Calculated properties

formula; space group; method; formation energy from the elements [eV atom⁻¹]; experiment
trigonal KBa₂Au₃; P3̄m1; r²SCAN; -0.6; -
RhCuAl2; P4/mmm; r²SCAN; -0.7; -
tetragonal TlBiFeO₃Cl; P4/nmm; r²SCAN+U+rVV10; -1.3; -
tetragonal Th(SO₄)₂; P4/nnc; r²SCAN; -2.3; Th(SO4)2 (phase not stated): formation enthalpy -632 kcal/mol (298 K)
tetragonal Na₂ZnS₂; P4₂/mcm; HSE; -1.0; -
hexagonal BaSnWO₆; P6₃22; r²SCAN; -2.4; -
TaIrCo2; P4/mmm; GGA-PBE; -0.4; -
orthorhombic CaPdCd; Pnma; r²SCAN; -0.6; -